When β-AgI3O8 is calculated with r2SCAN, the electron occupation of the 4d subshell per silver atom is 9.9, the occupied Ag 4d band center relative to the valence band maximum is -0.81 eV, the electron occupation of the 5p subshell per iodine atom is 2.2, the occupied I 5p band center relative to the valence band maximum is -5.81 eV, the electron occupation of the 2p subshell per oxygen atom is 4.8 and the occupied O 2p band center relative to the valence band maximum is -3.19 eV.
When KLi2Bi (Pmmn, orthorhombic) is calculated with r2SCAN, the average volume per atom is 29.1 Å^3/atom.
When Mg on Y's site in LaYTe3 (Cmcm) is calculated with HSE06, the (1-/0) defect level above the top of the valence band is 0.02 eV and the (1-/0) defect level below the bottom of the conduction band is 0.55 eV.
We ran PBEsol+DMFT on TiFeCoSi (F-43m) and found that its maximum long-time d-shell magnetic moment in the paramagnetic phase is 0.498 μB, its largest instantaneous d-shell moment m_inst is 1.691 μB and its quasiparticle mass renormalisation is 1.771.
We ran r2SCAN on RuBe2Zn (P4/mmm, tetragonal) and found that its √⟨v_F²⟩ is 7.55 10⁵ m/s, its Drude plasma frequency for E ∥ a is 6.76 eV, its plasma energy along the b direction is 6.76 eV and its intraband plasma frequency for c-axis polarisation is 5.61 eV.
We ran r2SCAN+rVV10 on a hexagonal MoC(10-10)/tetragonal TeO2(101) junction (remark: this method failed a lab check: work of separation) and found that its work of separation (WoS) is 0.64 J m-2.
We ran r2SCAN on Cu2SiSe3 (Cmc21, orthorhombic) and found that its largest longitudinal piezoelectric stress constant is 0.21 C m⁻², its largest longitudinal piezoelectric charge coefficient is 1.6 pC/N, its largest shear piezoelectric strain coefficient is 3.0 pC/N, its absolute hydrostatic piezoelectric constant d_h is 1.2 pC/N, its longitudinal g_max is 14.0 mV m/N and its square of the maximum thickness-mode electromechanical coupling factor is 0.3 %.
When the LaAuBi2(101) surface (P4/nmm, tetragonal) (outermost layer Bi, subsurface AuBi) is calculated with r2SCAN+rVV10, the γ_surf is 0.79 J m-2.
We ran r2SCAN+U on FeAu3O6 (C2/m, monoclinic) and found that its net magnetization is 0.00 μB/atom.
We ran r2SCAN+rVV10 with HSE06 band edges on Ia-3 Y2O3(110) on P-62m SrAs(10-10) and found that its VBM of the film relative to the substrate is -3.69 eV and its CBM of the film relative to the substrate is 1.42 eV.
We ran r2SCAN on Sr3Cu4Sb4 (C2/m, monoclinic) and found that its logarithmic average phonon frequency ω_log in r2SCAN is 9.9 meV and its λ⟨ω²⟩ (r2SCAN) is 23 meV².
As measured, La3InN (Pm-3m) has a density of 6.821 g/cm³ (cubic, calculated from X-ray lattice parameter). We ran r2SCAN+rVV10 on antiperovskite La3InN (Pm-3m, cubic) and found that its ρ_calc is 6.76 g/cm^3, its energy above the lowest-energy combination of other phases is -75 meV atom⁻¹, its energy of cohesion is 5.09 eV per atom and its electronic DOS g(E_F) is 0.44 per eV per atom.